DFT results

orthorhombic NaGd2CuS4 (No. 63) / r2SCAN shifted to the HSE06 gap / static index of refraction (electronic only) 2.43 / clamped-ion dielectric permittivity ε(∞) 5.91 / RI at 589 nm 2.62 / zero-frequency electronic birefringence Δn(0) 0.127 / birefringence at 589 nm 0.156 / photon energy at which the direct absorption coefficient reaches 1 μm⁻¹ 2.30 eV
monoclinic Cr2(PO4)Br (No. 14) / r2SCAN+U shifted to the HSE06 gap / static index of refraction (electronic only) 1.82 / clamped-ion dielectric permittivity ε(∞) 3.31 / RI at 589 nm 1.85 / zero-frequency electronic birefringence Δn(0) 0.072 / birefringence at 589 nm 0.081 / Abbe coefficient 37
monoclinic (Cl2)(AsF6) (No. 12) / r2SCAN+rVV10 shifted to the HSE06 gap / static index of refraction (electronic only) 1.86 / clamped-ion dielectric permittivity ε(∞) 3.46 / RI at 589 nm 2.32 / zero-frequency electronic birefringence Δn(0) 0.520 / birefringence at 589 nm 1.215 / photon energy at which the direct absorption coefficient reaches 1 μm⁻¹ 1.65 eV
YScS2Br2 (Pmm2) / r2SCAN+rVV10 shifted to the HSE06 gap / static index of refraction (electronic only) 2.18 / clamped-ion dielectric permittivity ε(∞) 4.76 / RI at 589 nm 2.29 / zero-frequency electronic birefringence Δn(0) 0.136 / birefringence at 589 nm 0.193 / Abbe coefficient 14
triclinic HgAlCl4 (No. 2) / r2SCAN+rVV10 shifted to the HSE06 gap / static index of refraction (electronic only) 1.87 / clamped-ion dielectric permittivity ε(∞) 3.48 / RI at 589 nm 1.92 / zero-frequency electronic birefringence Δn(0) 0.214 / birefringence at 589 nm 0.275 / Abbe coefficient 19
triclinic C20H25NO5 (No. 1) / r2SCAN+rVV10 shifted to the HSE06 gap / static index of refraction (electronic only) 1.68 / clamped-ion dielectric permittivity ε(∞) 2.82 / RI at 589 nm 1.71 / zero-frequency electronic birefringence Δn(0) 0.149 / birefringence at 589 nm 0.170 / Abbe coefficient 35
triclinic RbHg2TcBr8 (No. 2) / r2SCAN+rVV10 shifted to the HSE06 gap / static index of refraction (electronic only) 2.28 / clamped-ion dielectric permittivity ε(∞) 5.20 / RI at 589 nm 2.07 / zero-frequency electronic birefringence Δn(0) 0.502 / birefringence at 589 nm 1.133 / photon energy at which the direct absorption coefficient reaches 1 μm⁻¹ 1.65 eV
trirutile CoTa2O6 / r2SCAN+U shifted to the HSE06 gap / static index of refraction (electronic only) 2.21 / clamped-ion dielectric permittivity ε(∞) 4.87 / RI at 589 nm 2.28 / zero-frequency electronic birefringence Δn(0) 0.070 / birefringence at 589 nm 0.069 / Abbe coefficient 23
orthorhombic CsPbRhF6 (No. 74) / r2SCAN shifted to the HSE06 gap / static index of refraction (electronic only) 1.68 / clamped-ion dielectric permittivity ε(∞) 2.83 / RI at 589 nm 1.71 / zero-frequency electronic birefringence Δn(0) 0.037 / birefringence at 589 nm 0.064 / Abbe coefficient 25
triclinic ZnInAlTe3Se (No. 1) / r2SCAN+rVV10 shifted to the HSE06 gap / static index of refraction (electronic only) 2.78 / clamped-ion dielectric permittivity ε(∞) 7.74 / RI at 589 nm 3.22 / zero-frequency electronic birefringence Δn(0) 0.117 / birefringence at 589 nm 0.373 / photon energy at which the direct absorption coefficient reaches 1 μm⁻¹ 2.17 eV
orthorhombic Cs2LiLa(BO3)2 (No. 57) / r2SCAN shifted to the HSE06 gap / static index of refraction (electronic only) 1.71 / clamped-ion dielectric permittivity ε(∞) 2.93 / RI at 589 nm 1.73 / zero-frequency electronic birefringence Δn(0) 0.013 / birefringence at 589 nm 0.013 / Abbe coefficient 55
K2Na2CeO4 (C2/m) / r2SCAN shifted to the HSE06 gap / static index of refraction (electronic only) 1.77 / clamped-ion dielectric permittivity ε(∞) 3.14 / RI at 589 nm 1.83 / zero-frequency electronic birefringence Δn(0) 0.131 / birefringence at 589 nm 0.153 / Abbe coefficient 18